DFT results

- Ca3Cu2Zn2As4 [P-3m1], As-site C, site 2d at 1/3 2/3 0.39, in the growth that favours it most: r2SCAN with HSE06 band edges ΔEf(q = 0) with the Fermi energy at the VBM 2.20 eV, ΔEf(q = -1) with the Fermi energy at the VBM 2.21 eV
- BaNiO2 [Cmcm], Ni-site Mn, in the growth that favours it most: r2SCAN with HSE06 band edges ΔEf(q = -1) with the Fermi energy at the VBM 2.70 eV
- rock-salt CdS [Fm-3m], S on Cd's site, in the growth that favours it most: r2SCAN with HSE06 band edges (remark: further charges may be stable) ΔEf(q = +2) with the Fermi energy at the VBM -0.13 eV
- HgCd2S3 [Cc], Cd-on-Hg antisite, in the growth that favours it most: r2SCAN+rVV10 with HSE06 band edges ΔEf(q = +2) with the Fermi energy at the VBM 0.89 eV, ΔEf(q = 0) with the Fermi energy at the VBM -0.09 eV
- scandium fluoride [Pm-3m], Cu at an interstitial site, in the growth that favours it most: r2SCAN with HSE06 band edges ΔEf(q = +2) with the Fermi energy at the VBM -6.85 eV, ΔEf(q = +1) with the Fermi energy at the VBM -3.06 eV, ΔEf(q = 0) with the Fermi energy at the VBM 3.99 eV, ΔEf(q = -1) with the Fermi energy at the VBM 10.99 eV
- bismuth thiophosphate [Ibca], Bi-site Sn, site 8e at 0 0.25 0.11, in the growth that favours it most: r2SCAN+rVV10 with HSE06 band edges ΔEf(q = +1) with the Fermi energy at the VBM -0.40 eV, ΔEf(q = 0) with the Fermi energy at the VBM 0.83 eV, ΔEf(q = -1) with the Fermi energy at the VBM 1.73 eV
- Ba4MgSi2N6 [Fddd], Si vacancy, in the growth that favours it most: r2SCAN with HSE06 band edges ΔEf(q = +2) with the Fermi energy at the VBM 0.91 eV, ΔEf(q = +1) with the Fermi energy at the VBM 2.62 eV, ΔEf(q = 0) with the Fermi energy at the VBM 4.44 eV, ΔEf(q = -1) with the Fermi energy at the VBM 6.25 eV, ΔEf(q = -3) with the Fermi energy at the VBM 10.08 eV, ΔEf(q = -4) with the Fermi energy at the VBM 12.27 eV
- Cd4BeSe5 [I-4], Se interstitial, in the growth that favours it most: r2SCAN+rVV10 with HSE06 band edges ΔEf(q = +3) with the Fermi energy at the VBM 1.89 eV, ΔEf(q = +2) with the Fermi energy at the VBM 1.19 eV, ΔEf(q = +1) with the Fermi energy at the VBM 1.39 eV, ΔEf(q = 0) with the Fermi energy at the VBM 1.86 eV, ΔEf(q = -1) with the Fermi energy at the VBM 4.59 eV, ΔEf(q = -2) with the Fermi energy at the VBM 6.48 eV
- Sr3WN4 [Pmn21], W vacancy, in the growth that favours it most: r2SCAN with HSE06 band edges ΔEf(q = -3) with the Fermi energy at the VBM 12.21 eV
- lithium hexatitanate [C2/m], O interstitial, in the growth that favours it most: r2SCAN with HSE06 band edges ΔEf(q = +1) with the Fermi energy at the VBM 0.34 eV, ΔEf(q = 0) with the Fermi energy at the VBM 1.93 eV, ΔEf(q = -1) with the Fermi energy at the VBM 5.11 eV, ΔEf(q = -2) with the Fermi energy at the VBM 6.80 eV
- NaErS2 [R-3m], Er vacancy, in the growth that favours it most: r2SCAN with HSE06 band edges (remark: further charges may be stable) ΔEf(q = +3) with the Fermi energy at the VBM 1.24 eV, ΔEf(q = +2) with the Fermi energy at the VBM 1.72 eV, ΔEf(q = +1) with the Fermi energy at the VBM 1.99 eV, ΔEf(q = 0) with the Fermi energy at the VBM 3.42 eV, ΔEf(q = -1) with the Fermi energy at the VBM 4.27 eV, ΔEf(q = -2) with the Fermi energy at the VBM 5.37 eV
- Sr6Sc2Al4O15 [C2], Sc-on-Al antisite, site 4c at 0.19 0.04 0.76, in the growth that favours it most: r2SCAN with HSE06 band edges (remark: further charges may be stable) ΔEf(q = -1) with the Fermi energy at the VBM 6.33 eV, ΔEf(q = -2) with the Fermi energy at the VBM 11.44 eV